DFT results

According to r2SCAN+rVV10, Cu (001) on TeO$_{2}$ (101) (paratellurite structure) (remark: this method failed a lab check: a work of adhesion's change between two substrates) has a work of separation W$_{sep}$ of 0.850 J/m2, a work of adhesion (capped at twice the metal surface energy) of 0.853 J/m2 and an equilibrium wetting angle θ$_{eq}$ of 125 °.

According to r2SCAN+rVV10, an orthorhombic YGe$_{3}$ (010)/cubic TiC (100) stack has a shortest distance across the interface of 1.98 Å and a contact potential difference (CPD) of 0.340 eV.

At the DFT-r2SCAN level, Cl$_{2}$O$_{8}$Pr$_{2}$Ti$_{3}$ in #60 shows an avg. Bader vol. (Pr) of 17.3 Å^3, an avg. Bader vol. (Ti) of 7.0 Å^3, an avg. Bader vol. (O) of 13.9 Å^3 and an avg. Bader vol. (Cl) of 26.0 Å^3.

At the DFT-r2SCAN level, NbNi$_{3}$Si$_{2}$ in #12 shows a ρλ figure of merit along the worst transport axis of 30.4 ×10⁻¹⁶ Ω m².